{"formula": "MoPtW2", "sg": "P21/m", "xc": "DFT (r2SCAN)", "net magnetic moment [μB/formula unit]": 0.00}
{"formula": "N3NaSiZr", "sg": "Cmcm", "xc": "DFT-PBE", "total magnetic moment [μB/formula unit]": 0.00}
{"formula": "ClFeHO", "sg": "Cmc21", "xc": "r2SCAN+U+rVV10", "remark": "the magnetic order is undecided", "magnetic moment [μB/formula unit]": 4.0}
{"formula": "Nb4CrFeB4", "sg": "P4/m", "xc": "PBEsol+SOC", "remark": "another spin order may be lower", "magnetic moment per formula unit [μB]": 1.63}
{"formula": "ZB AsIn", "xc": "r2SCAN+rVV10", "magnetic moment per formula unit [μB]": 0.00}
{"formula": "BaBi4Te4", "sg": "P-3m1", "xc": "r2SCAN+rVV10", "total magnetic moment per formula unit [μB]": 0.00}
{"formula": "Co2FeNi6", "sg": "C2/m", "xc": "DFT (r2SCAN)", "remark": "another spin order may be lower", "total magnetic moment [μB/formula unit]": 10.83}
{"formula": "Br2CoCrTe2", "sg": "P-1", "xc": "r2SCAN+rVV10", "remark": "another spin order may be lower", "net moment per formula unit [μB]": 3.0}
{"formula": "NiO2Zn", "sg": "R-3m", "xc": "r2SCAN+U", "net moment [μB/formula unit]": 0.00}
{"formula": "F6MgPd", "sg": "R-3", "xc": "DFT (r2SCAN)", "total magnetic moment [μB/formula unit]": 0.00}
{"formula": "CsLuTe5Zn3", "sg": "R3m", "xc": "DFT (r2SCAN)", "net moment per formula unit [μB]": 0.00}
{"formula": "NaAuO2", "sg": "Cmcm", "xc": "r2SCAN+rVV10", "net moment per formula unit [μB]": 0.00}
{"formula": "La3O3Sb", "sg": "Fmmm", "xc": "DFT (r2SCAN)", "total spin moment [μB per formula unit]": 0.00}
{"formula": "FNTh", "sg": "R-3m", "xc": "hybrid DFT (HSE06)", "magnetic moment [μB/formula unit]": 0.00}
{"formula": "AcH2O6Pu", "sg": "P-1", "xc": "DFT (r2SCAN)", "magnetic moment per formula unit [μB]": 0.00}
{"formula": "CeInZn", "sg": "P63/mmc", "xc": "DFT (r2SCAN)", "remark": "doubtful: it relaxed to a cell whose proportions differ from the given one's by over 8%; other calculations of this phase find no net moment", "net magnetic moment [μB per formula unit]": 1.19}
{"formula": "L12 Ni3Sn", "sg": "Pm-3m", "xc": "DFT (r2SCAN)", "magnetic moment [μB/formula unit]": 0.00}
{"formula": "Li3Pa3Se8", "sg": "R-3m", "xc": "r2SCAN+rVV10", "total magnetic moment [μB/formula unit]": 2.00}
{"formula": "As2P12SnZn", "sg": "Pnma", "xc": "DFT-PBEsol", "total spin moment [μB per formula unit]": 0.00}
{"formula": "Cu3Te4V", "sg": "P-43m", "xc": "DFT-PBE", "magnetic moment [μB per formula unit]": 0.00}
{"formula": "Mg17OsS18", "sg": "Pmmm", "xc": "r2SCAN+rVV10", "total magnetization [μB per formula unit]": 0.00}
{"formula": "Mg3CoPd12", "sg": "P4/mmm", "xc": "DFT (r2SCAN)", "net moment [μB/formula unit]": 0.00}
{"formula": "Fe2MnO6Tc", "sg": "Pc", "xc": "r2SCAN+U", "total magnetic moment [μB/formula unit]": 0.00}
{"formula": "CoAsS", "sg": "P21/c", "xc": "DFT-PBE", "magnetic moment [μB/formula unit]": 0.00}